{"formula": "orthorhombic FeB", "sg": "Pnma", "xc": "CHGNet 0.3.0 (machine-learned potential)", "volume of the conventional unit cell (Z = 4) [Å³]": 63.95, "volume per atom [Å³]": 7.993}
{"formula": "cubic IrGe₃₂Si₃₁", "sg": "P4̄3m", "xc": "r2SCAN", "volume of the conventional unit cell (64 atoms) [Å³]": 1364}
{"formula": "SmFe2C2", "sg": "I4/mmm", "xc": "PET-OMat-S (machine-learned potential)", "volume of the conventional unit cell [Å³]": 117.7, "number of formula units Z": 2}
{"formula": "monoclinic Cr₂Li₃O₅", "sg": "C2", "xc": "r2SCAN+U", "volume of the conventional unit cell (40 atoms) [Å³]": 338.8}
{"formula": "trigonal Hg₃MgS₃O", "sg": "P3m1", "xc": "PBEsol", "volume of the conventional unit cell (Z = 1) [Å³]": 178.3, "volume per atom [Å³]": 22.28}
{"formula": "rhombohedral V₂NbS₃", "sg": "R32", "xc": "PBEsol", "volume of the conventional unit cell (hexagonal axes, Z = 3) [Å³]": 245.9, "volume per atom [Å³]": 13.66}
{"formula": "triclinic VMn₃O₆", "sg": "P1", "xc": "r2SCAN+U", "volume of the conventional unit cell [Å³]": 106.8, "number of formula units Z": 1}
{"formula": "orthorhombic VKS₂", "sg": "Pna2₁", "xc": "r2SCAN", "volume of the conventional unit cell [Å³]": 420.0, "number of atoms in the cell": 16, "volume per atom [Å³]": 26.25}
{"formula": "NaLi3Be2TeS3", "sg": "Cm", "xc": "r2SCAN", "volume of the conventional unit cell [Å³]": 369.8, "number of formula units Z": 2}
{"formula": "tetragonal AgPdLu₂", "sg": "P4/mmm", "xc": "r2SCAN", "volume of the conventional unit cell (Z = 1) [Å³]": 84.47}
{"formula": "triclinic Bi₄As₄O₁₁S", "sg": "P1̄", "xc": "r2SCAN+D4", "volume of the conventional unit cell [Å³]": 644.8, "number of atoms in the cell": 40}
{"formula": "alpha-CrSr₂O₄", "sg": "I4/mmm", "xc": "r2SCAN+U", "volume of the conventional unit cell (14 atoms) [Å³]": 182.7}
{"formula": "montroydite (HgO)", "xc": "r2SCAN+D3(BJ)", "volume of the conventional unit cell (8 atoms) [Å³]": 129.8}
{"formula": "α-cristobalite SiO₂", "xc": "non-SCC DFTB (tight binding)", "volume of the conventional unit cell [Å³]": 162.2, "number of atoms in the cell": 12}
{"formula": "KMn2S2", "sg": "I4/mmm", "xc": "PET-OMat-S (machine-learned potential)", "volume of the conventional unit cell [Å³]": 177.6, "number of atoms in the cell": 10}
{"formula": "tetragonal CoEuGe₃", "sg": "I4mm", "xc": "PBEsol", "volume of the conventional unit cell (Z = 2) [Å³]": 175.9}
{"formula": "rhombohedral Y₈Si₃Te₃Se", "sg": "R3̄m", "xc": "r2SCAN+rVV10", "volume of the conventional unit cell (hexagonal axes) [Å³]": 1256, "number of atoms in the cell": 45}
{"formula": "orthorhombic AuTl₂KO₂", "sg": "Pnnm", "xc": "rev-vdW-DF2", "volume of the conventional unit cell [Å³]": 279.1, "number of formula units Z": 2, "volume per atom [Å³]": 23.26}
{"formula": "monoclinic MoTaB₂", "sg": "C2", "xc": "r2SCAN", "volume of the conventional unit cell [Å³]": 86.02, "number of formula units Z": 2}
{"formula": "rock-salt NbC", "sg": "Fm-3m", "xc": "MEAM (force field)", "volume of the conventional unit cell (Z = 4) [Å³]": 94.82}
{"formula": "orthorhombic AlIn₂P₂Sb", "sg": "Imm2", "xc": "AM05", "volume of the conventional unit cell (12 atoms) [Å³]": 323.3}
{"formula": "monoclinic BeVLi₂H₆", "sg": "P2₁", "xc": "r2SCAN", "volume of the conventional unit cell (Z = 2) [Å³]": 168.6}
{"formula": "trigonal Sn₇Si₂C₃", "sg": "P3m1", "xc": "r2SCAN", "volume of the conventional unit cell (12 atoms) [Å³]": 257.5}
{"formula": "monoclinic Al₃CuAg₄", "sg": "P2/m", "xc": "SG4", "volume of the conventional unit cell (Z = 1) [Å³]": 123.6}